Al3Cu (space group C2/m, monoclinic) / DFT-r2SCAN / unit cell volume: 117.5 Å³ / number of formula units Z: 2 / volume per atom: 14.69 Å³
mixed-valence perovskite AuCsCl3 / revPBE / conventional cell volume (Z = 4): 763.8 Å³
elpasolite LaNaCs2Cl6 / DFT-r2SCAN / cell volume: 1326 Å³ / number of formula units Z: 4
Pd5Cl14 (space group C2, monoclinic) / r2SCAN+rVV10 / volume of the unit cell (Z = 2): 879.7 Å³ / volume per atom: 23.15 Å³
orthorhombic VCrO4 / PET-OMat-S (machine-learned potential) / cell volume V: 294.1 Å³ / number of formula units Z: 4
SnY6GeC2 (space group Fm-3m, cubic) / GAM / unit cell volume (40 atoms): 927.8 Å³
Sn5Se7 (space group P-3m1, trigonal) / r2SCAN+rVV10 / cell volume V: 314.5 Å³ / number of atoms in the cell: 12 / volume per atom: 26.21 Å³
Rb3PBr6 (space group Fm-3m) / SevenNet-0 (machine-learned potential) / volume of the conventional unit cell: 1570 Å³ / number of formula units Z: 4
villiaumite (NaF) / PBE+D4 / conventional cell volume: 102.1 Å³ / number of atoms in the cell: 8 / volume per atom: 12.76 Å³
Al2Cu3Ca (space group P6/mmm, hexagonal) / DFT-r2SCAN / conventional cell volume: 96.36 Å³ / number of formula units Z: 1
PbFCl-type BaFI / DFT-PBEsol / cell volume (Z = 2): 168.0 Å³
BaZnVO4 (space group I4mm) / CHGNet 0.3.0 (machine-learned potential) / unit-cell volume: 210.5 Å³ / number of formula units Z: 2 / volume per atom: 15.03 Å³